First-principles data

Q: What does r2SCAN+U give for SnV3O9 (Cc)?
A: The minimum V–O interatomic distance is 1.68 Å and the minimum Sn–O interatomic distance is 2.03 Å.

Task: estimate the r²SCAN result for Vac_P-mediated S_P diffusion in zinc-blende GaP (doubly negative).
Answer: Em (3D) 3.03 eV

Q: What does r2SCAN + SOC give for electrons in TlAgS (Pnma, no. 62) (remark: The undoped crystal's own electrons and holes change the coefficient by 10 μV/K or more up to 10¹⁸ per cm³ at 600 K and up to 10¹⁹ at 900 K, and the second set's often at heavier doping and lower temperature too. Those values hang on the gap, and on giving electrons and holes the same relaxation time. r2SCAN usually makes a gap too narrow. HSE06 gives these bands a gap of 0.98 eV)?
A: The maximum S²σ/τ at room temperature for abs(S) ≥ 100 μV/K is 3.7 ×10¹⁰ W/(m K² s), the maximum S²σ/τ at 600 K for abs(S) ≥ 100 μV/K is 9.0 ×10¹⁰ W/(m K² s) and the maximum S²σ/τ at 900 K for abs(S) ≥ 100 μV/K is 41 ×10¹⁰ W/(m K² s).

Task: estimate the r²SCAN result for Pb_Al in aluminate sodalite Cd4Al6O12Te (substituted fraction x = 1/12).
Answer: total spin moment per cell 1 μB and largest local spin magnetic moment μ_spin 0.147 μB

Q: What does r²SCAN give for Si_i-As_Si in diamond cubic Si?
A: The complex binding energy ((As_Si-Si_i)^{+3} formed from As_Si^{+1} + Si_i^{+2}, positive if bound) is -0.73 eV and the complex binding energy ((As_Si-Si_i)^{+1} formed from As_Si^{+1} + Si_i^{0}, positive if bound) is 0.21 eV.

Q: What does r²SCAN give for a-(SiO2)0.913(P2O5)0.06(B2O3)0.027 (remark: a learned potential made the glass)?
A: The εs is 3.737.

Task: estimate the r2SCAN+rVV10 result for La4Bi2O3 (P42/nnm, no. 134).
Answer: enthalpy of formation -2.63 eV atom⁻¹

Q: What does PET-OMat-S (machine-learned potential) give for Sr3Fe2O4F2 (I4/mmm, no. 139)?
A: The volume per atom is 15.0 Å3/atom.

Q: What does r2SCAN+rVV10 give for tungsten diselenide (0001) with a HfRu (110) overlayer (remark: this method failed a lab check: work of separation)?
A: The work of separation W_sep is 1.16 J/m^2.

Task: estimate the PBEsol, with the gap widened to HSE06's result for CdBeS2 (Pna21).
Answer: electronic dielectric constant with a scissor shift to the HSE06 band gap 5.2 and static dielectric constant ε0 with a scissor correction to the HSE06 gap 8.6

Q: What does r2SCAN+rVV10 give for CoSeI (Pmmn, no. 59)?
A: The Co-site μ_spin magnitude (incl. SOC) is 0.22 μB and the total spin moment (SOC included) is 0.08 μB per formula unit.

Task: estimate the r²SCAN result for VWMn2 (P4/mmm, no. 123).
Answer: electronic DOS at the Fermi energy 0.77 per eV per atom

Q: What does r²SCAN give for Lu4(Te4O10)(SO4)4 (P-1, no. 2)?
A: The enthalpy of formation is -2.08 eV atom⁻¹.

Task: estimate the r²SCAN result for Ba4SnSb (I4mm, no. 107).
Answer: shear modulus of elasticity 14 GPa and E-modulus 35 GPa

Q: What does PBEsol+U give for Ba4Ru3O10 (Cmce, no. 64) (remark: without LO-TO splitting)?
A: The highest-frequency Γ mode without LO–TO splitting is 746 cm^-1.

Task: estimate the r²SCAN result for HfIrPt (Cmcm, no. 63).
Answer: interband contribution to ε2 at 3 eV 17 and interband contribution to ε2 at 5 eV 13

Measurements on MnZn3 (α) find an ordered moment of 2.5 μB (for Mn, neutron diffraction).
Task: estimate the r²SCAN result for L12 MnZn3 (Pm-3m, no. 221).
Answer: largest sphere-integrated spin magnetisation 3.56 μB

Q: What does GGA-PBEsol give for Nb4GaGeC2 (P-6m2)?
A: The lowest zone-center optical phonon frequency (negative if imaginary) is 91.55 cm^-1, the phonon-limited basal-plane resistivity at room temperature is 16.55 μΩ-cm, the phonon-induced electrical resistivity in the c direction at room temperature is 52.38 μΩ-cm, the total EPC strength λ is 0.390 and the electronic mean free path ℓ at room temperature is 6.907 nm.

Task: estimate the r²SCAN result for Sc2HfCo2 (Cmmm, no. 65).
Answer: average partial charge on scandium by Bader partitioning 1.06 e, average partial charge on hafnium by Bader partitioning 1.37 e and average partial charge on cobalt by Bader partitioning -1.75 e

Task: estimate the r2SCAN0 result for Cs2Rb2AgAu3S2Se2 (P1, no. 1) (remark: doubtful: the cells may differ in a second way, such as a distortion that only some of them made, so their differences needn't come from the stated change).
Answer: calculated electronic band gap 3.35 eV

Task: estimate the PET-OMat-S (machine-learned potential) result for K2ZrF6 (P-62m, no. 189) (remark: without LO-TO splitting).
Answer: highest-frequency Γ mode without LO–TO splitting 468 cm^-1

Task: estimate the r2SCAN with HSE06 band edges result for S_F in Ag2HfF6 (P-62m, no. 189) (3g site at (0.66, 0, 0.5)).
Answer: acceptor ionization energy (0/-1) 2.54 eV and (0/-1) defect level below the bottom of the conduction band 2.02 eV

Task: estimate the HSE result for Pb2CGe (P-4m2, no. 115) (remark: doubtful: it includes the strain energy of another functional's geometry).
Answer: enthalpy of formation 1.04 eV atom⁻¹

Q: What does r2SCAN+rVV10 give for Pt3Si (10-1) with a hafnium nitride (100) overlayer?
A: The work of separation W_sep is 3.19 J/m^2, the shortest interatomic distance across the interface is 2.29 Å and the ΔΦ (film relative to the substrate) is -3.03 eV.